Task: estimate the r²SCAN result for La6Si2C [P2_1/c].
Answer: computed band gap 0.0 eV

Task: estimate the r²SCAN result for Ni6GeAsP [P-62c].
Answer: density 8.43 g/cm³, cohesive energy 4.58 eV/atom and states at Fermi level 0.556 per eV per atom

Q: What does r2SCAN+rVV10 give for W2TaAs3 [P-6m2]?
A: The shear modulus is 118 GPa and the Young's modulus is 299 GPa.

Task: estimate the r2SCAN+SOC result for Tl2MgCl4 [C2/m].
Answer: hole mass (harmonic mean over directions) 1.061 m_e

Q: What does r²SCAN give for 9R-ZnS [R3m]?
A: The energy above hull is 0.0 meV/atom, the cohesive energy is 3.19 eV/atom and the density is 4.13 g/cm³.
Measurements on it find a density of 4.13 g/cm³ (matraite (3R), calculated from cell for pure ZnS, X-ray). Measurements on ZnS (zinc blende, F-43m) find a cohesive energy of 609 kJ/mol, or 3.16 eV per atom.

Q: What does r²SCAN give for AlAuHf [F-43m]?
A: The static dielectric constant is 21.

Q: What does r²SCAN give for AuPtSc2 [P4/mmm]?
A: The field gradient Vzz (Sc) is 0.05 ×10²¹ V/m², the field gradient's asymmetry (Sc) is 0.00, the quadrupole coupling size (Sc) is 0.249 MHz and the highest NQR line (Sc) is 0.053 MHz.

Q: What does r²SCAN give for InCo2Y2 [Immm]?
A: The shear modulus is 35.5 GPa, the Young's modulus is 91.3 GPa, the Poisson ratio is 0.29, the density is 6.62 g/cm³, the hydrostatic bulk modulus is 70.7 GPa and the universal anisotropy index is 0.78.

Q: What does HSE give for Cs7Co4Se8 [C2/c]?
A: The computed band gap is 1.2 eV.

Q: What does GGA-PBEsol give for Sn2Pd2YCa [P-3m1]?
A: The density of states within about 0.2 eV of the Fermi level is 0.447 states/eV per atom, the shear modulus (Hill average) is 36.42 GPa, the Young's modulus (Hill average) is 91.50 GPa, the elastic constant C11 is 164.9 GPa, the elastic constant C12 is 79.60 GPa and the elastic constant C13 is 30.74 GPa.

Q: What does MACE-MPA-0+D3(BJ) (machine-learned potential) give for Hg2Cd2SeS3 [C2]?
A: The formation energy is -0.4 eV per atom.

Task: estimate the r²SCAN result for Co5Ni2Ga [Amm2].
Answer: magnetisation 1.29 T and spin polarisation at Fermi level -66 %